First-principles data

According to r²SCAN+SOC, hole transport in Se₃SnSr₂ [Immm] has a S at carrier concentration 1e+18 cm⁻³ and T = 600 K of 680 μV/K, a S at carrier concentration 1e+19 cm⁻³ and T = 600 K of 481 μV/K, a S at carrier concentration 1e+20 cm⁻³ and T = 600 K of 282 μV/K and a S at carrier concentration 1e+21 cm⁻³ and T = 600 K of 79 μV/K.
According to r²SCAN+SOC, hole transport in Li₈N₂Se [I4₁md] (remark: The holes are so heavy that they may hop rather than move in bands, which the calculation assumes) has a S at carrier concentration 1e+18 cm⁻³ and T = 600 K of 853 μV/K, a S at carrier concentration 1e+19 cm⁻³ and T = 600 K of 654 μV/K, a S at carrier concentration 1e+20 cm⁻³ and T = 600 K of 456 μV/K and a S at carrier concentration 1e+21 cm⁻³ and T = 600 K of 256 μV/K.
According to HSE06+SOC, hole transport in beta-gallium(III) selenide [Cc] has a S at carrier concentration 1e+18 cm⁻³ and T = 600 K of 607 μV/K, a S at carrier concentration 1e+19 cm⁻³ and T = 600 K of 410 μV/K, a S at carrier concentration 1e+20 cm⁻³ and T = 600 K of 226 μV/K and a S at carrier concentration 1e+21 cm⁻³ and T = 600 K of 90 μV/K.
According to r²SCAN+SOC, hole transport in CaS₃Sn₂ [I4/mmm] (remark: The undoped crystal's own electrons and holes change the coefficient by 10 μV/K or more up to 10¹⁹ per cm³ at 600 K and up to 10¹⁹ at 900 K, and the second set's often at heavier doping and lower temperature too. Those values hang on the gap, and on giving electrons and holes the same relaxation time. r2SCAN usually makes a gap too narrow. HSE06 gives these bands a gap of 0.47 eV) has a S at carrier concentration 1e+18 cm⁻³ and T = 600 K of 182 μV/K, a S at carrier concentration 1e+19 cm⁻³ and T = 600 K of 265 μV/K and a S at carrier concentration 1e+20 cm⁻³ and T = 600 K of 119 μV/K.
According to HSE06+SOC, conduction-band electrons in GaTe₃Y [Ama2] has a S at carrier concentration 1e+18 cm⁻³ and T = 600 K of -454 μV/K, a S at carrier concentration 1e+19 cm⁻³ and T = 600 K of -262 μV/K, a S at carrier concentration 1e+20 cm⁻³ and T = 600 K of -122 μV/K and a S at carrier concentration 1e+21 cm⁻³ and T = 600 K of -55 μV/K.
According to r²SCAN+SOC, hole transport in Mg₃S₂Se [Cc] has a S at carrier concentration 1e+18 cm⁻³ and T = 600 K of 745 μV/K, a S at carrier concentration 1e+19 cm⁻³ and T = 600 K of 547 μV/K, a S at carrier concentration 1e+20 cm⁻³ and T = 600 K of 350 μV/K and a S at carrier concentration 1e+21 cm⁻³ and T = 600 K of 163 μV/K.
According to HSE06+SOC, conduction-band electrons in barium gallate [Cmc2₁] has a S at carrier concentration 1e+18 cm⁻³ and T = 600 K of -457 μV/K, a S at carrier concentration 1e+19 cm⁻³ and T = 600 K of -263 μV/K and a S at carrier concentration 1e+20 cm⁻³ and T = 600 K of -99 μV/K.
At the r²SCAN+SOC level, electrons in Zr2SeS3 [C2/m] (remark: The undoped crystal's own electrons and holes change the coefficient by 10 μV/K or more up to 10¹⁸ per cm³ at 900 K, and the second set's often at heavier doping and lower temperature too. Those values hang on the gap, and on giving electrons and holes the same relaxation time. r2SCAN usually makes a gap too narrow. HSE06 gives these bands a gap of 1.26 eV) shows a S at carrier concentration 1e+18 cm⁻³ and T = 600 K of -635 μV/K, a S at carrier concentration 1e+19 cm⁻³ and T = 600 K of -439 μV/K, a S at carrier concentration 1e+20 cm⁻³ and T = 600 K of -247 μV/K and a S at carrier concentration 1e+21 cm⁻³ and T = 600 K of -87 μV/K.
According to HSE06+SOC, hole transport in lanthanum calcium oxyborate [Cm] has a S at carrier concentration 1e+18 cm⁻³ and T = 600 K of 688 μV/K, a S at carrier concentration 1e+19 cm⁻³ and T = 600 K of 490 μV/K, a S at carrier concentration 1e+20 cm⁻³ and T = 600 K of 294 μV/K and a S at carrier concentration 1e+21 cm⁻³ and T = 600 K of 114 μV/K.
At the HSE06+SOC level, conduction-band electrons in CaO₆SiTe [P312] shows a S at carrier concentration 1e+18 cm⁻³ and T = 600 K of -511 μV/K, a S at carrier concentration 1e+19 cm⁻³ and T = 600 K of -315 μV/K, a S at carrier concentration 1e+20 cm⁻³ and T = 600 K of -138 μV/K and a S at carrier concentration 1e+21 cm⁻³ and T = 600 K of -38 μV/K.
According to r²SCAN+SOC, holes in Hg3Se2S [Cc] (remark: The undoped crystal's own electrons and holes change the coefficient by 10 μV/K or more up to 10¹⁹ per cm³ at 300 K, up to 10²⁰ at 600 K and up to 10²⁰ at 900 K, and the second set's often at heavier doping and lower temperature too. Those values, of which some even have their sign reversed, hang on the gap, and on giving electrons and holes the same relaxation time. r2SCAN can close a real gap. HSE06 gives these bands no gap) has a S at carrier concentration 1e+18 cm⁻³ and T = 600 K of -38 μV/K, a S at carrier concentration 1e+19 cm⁻³ and T = 600 K of 10 μV/K, a S at carrier concentration 1e+20 cm⁻³ and T = 600 K of 196 μV/K and a S at carrier concentration 1e+21 cm⁻³ and T = 600 K of 93 μV/K.
At the r²SCAN+SOC level, conduction-band electrons in kaolinite Al₂H₄O₉Si₂ shows a S at carrier concentration 1e+18 cm⁻³ and T = 600 K of -491 μV/K, a S at carrier concentration 1e+19 cm⁻³ and T = 600 K of -296 μV/K and a S at carrier concentration 1e+20 cm⁻³ and T = 600 K of -122 μV/K.